First-principles data

| Compound | Space group | Functional | Remark | Magnetic moment [μB per formula unit] |
|---|---|---|---|---|
| TlHfF5 | P2_1/c | r²SCAN | - | 0.00 |
| CaNiSnN2 | P2_1/m | r²SCAN | the magnetic order is undecided | 0.33 |
| Ba2SiTe4 | P2_1/m | r²SCAN+rVV10 | - | 0.00 |
| NaLiPdSe2 | Cmc2_1 | r²SCAN | - | 0.00 |
| BaVAs2O8 | C2/m | r²SCAN | other calculations of this phase find no net moment | 1.00 |
| CrVMo2O6 | R3 | r²SCAN+U | - | 0.00 |
| Fe7PtN2 | Fm-3m | r²SCAN | - | 19.49 |
| Sr3Pb5TeBr14 | Cm | HSE06+D3 | - | 0.00 |
| CdNpO4 | Cmmm | r²SCAN | - | 0.00 |
| ZnGa2ON2 | Cmc2_1 | HSE06 | - | 0.00 |
| YPtAs | P6_3/mmc | r²SCAN | - | 0.00 |
| Li7Pd5 | C2/m | r²SCAN | - | 0.00 |